Calculated properties

CuPt-ordered Ga2PAs by r²SCAN => unit cell volume (hexagonal axes, 12 atoms) 257.4 Å³, volume per atom 21.45 Å³